DFT-r2SCAN gives Ti₅N₂ (C2/c) a distance to the convex hull of 30 meV/atom, an atomisation energy per atom of 5.93 eV/atom, a Fermi-level density of states of 0.52 per eV per atom, an unrenormalized Sommerfeld coefficient γ0 of 8.68 mJ/(mol K²) and a theoretical density of 4.83 g/cm^3.
DFT-r2SCAN predicts that Ir₂Rh₃Ni₄ (C2/m) has a distance to the convex hull of 55 meV/atom, an atomisation energy per atom of 5.42 eV/atom, a Fermi-level density of states of 1.13 per eV per atom, an unrenormalized Sommerfeld coefficient γ0 of 23.94 mJ/(mol K²), a theoretical density of 13.45 g/cm^3 and a formation enthalpy with spin-orbit coupling of 0.033 eV/atom.
r²SCAN+U predicts that Sr2FeGeO6 (Fm-3m) has a distance to the convex hull of 67 meV/atom, a Fermi-level density of states of 0.34 per eV per atom, an unrenormalized Sommerfeld coefficient γ0 of 8.1 mJ/(mol K²) and a theoretical density of 5.86 g/cm^3.
r²SCAN+rVV10 gives NbS3 (Cmcm) a distance to the convex hull of 54 meV/atom, an atomisation energy per atom of 4.92 eV/atom, a Fermi-level density of states of 0.27 per eV per atom, an unrenormalized Sommerfeld coefficient γ0 of 2.56 mJ/(mol K²) and a theoretical density of 4.27 g/cm^3. Experimentally, NbS3 (distorted ZrSe3 type, P-1) has a density of 4.143 g/cm³.
DFT-r2SCAN predicts that Zn₃AuMg₄ (R3̄m) has a distance to the convex hull of 78 meV/atom, an atomisation energy per atom of 2.05 eV/atom, a Fermi-level density of states of 0.29 per eV per atom, an unrenormalized Sommerfeld coefficient γ0 of 5.44 mJ/(mol K²), a theoretical density of 5.88 g/cm^3 and a formation enthalpy with spin-orbit coupling of -0.224 eV/atom.
DFT-r2SCAN predicts that Ir₂RhMg₆ (P3̄m1) has a distance to the convex hull of 22 meV/atom, an atomisation energy per atom of 3.69 eV/atom, a Fermi-level density of states of 0.31 per eV per atom, an unrenormalized Sommerfeld coefficient γ0 of 6.66 mJ/(mol K²), a theoretical density of 7.15 g/cm^3 and a formation enthalpy with spin-orbit coupling of -0.352 eV/atom.
r²SCAN+rVV10 predicts that VPdTe₄ (Cm) has a distance to the convex hull of 93 meV/atom, an atomisation energy per atom of 3.59 eV/atom, a Fermi-level density of states of 0.41 per eV per atom, an unrenormalized Sommerfeld coefficient γ0 of 5.76 mJ/(mol K²), a theoretical density of 7.20 g/cm^3 and a formation enthalpy with spin-orbit coupling of -0.353 eV/atom.
DFT-r2SCAN gives Al₄Pt₃IrSr₂ (P4̄m2) a distance to the convex hull of 14 meV/atom, an atomisation energy per atom of 5.23 eV/atom, a Fermi-level density of states of 0.39 per eV per atom, an unrenormalized Sommerfeld coefficient γ0 of 9.1 mJ/(mol K²), a theoretical density of 9.08 g/cm^3 and a formation enthalpy with spin-orbit coupling of -0.994 eV/atom.
DFT-r2SCAN gives GaTa₄GeC₂ (P6̄m2) a distance to the convex hull of 23 meV/atom, an atomisation energy per atom of 7.26 eV/atom, a Fermi-level density of states of 0.34 per eV per atom, an unrenormalized Sommerfeld coefficient γ0 of 6.40 mJ/(mol K²), a theoretical density of 13.04 g/cm^3 and a formation enthalpy with spin-orbit coupling of -0.545 eV/atom.
DFT-r2SCAN predicts that AlFeNb (Imma) has a distance to the convex hull of 0.0 meV/atom, an atomisation energy per atom of 5.21 eV/atom, a Fermi-level density of states of 0.61 per eV per atom, an unrenormalized Sommerfeld coefficient γ0 of 4.32 mJ/(mol K²) and a theoretical density of 6.69 g/cm^3.
r²SCAN+rVV10 gives TiTeS (R3̄m) a distance to the convex hull of 20 meV/atom, an atomisation energy per atom of 4.68 eV/atom, a Fermi-level density of states of 0.30 per eV per atom, an unrenormalized Sommerfeld coefficient γ0 of 2.10 mJ/(mol K²), a theoretical density of 4.84 g/cm^3 and a formation enthalpy with spin-orbit coupling of -1.182 eV/atom.
DFT-r2SCAN gives GaAu₁₁Ca (C2/m) a distance to the convex hull of 19 meV/atom, an atomisation energy per atom of 3.50 eV/atom, a Fermi-level density of states of 0.26 per eV per atom, an unrenormalized Sommerfeld coefficient γ0 of 7.9 mJ/(mol K²), a theoretical density of 15.42 g/cm^3 and a formation enthalpy with spin-orbit coupling of -0.228 eV/atom.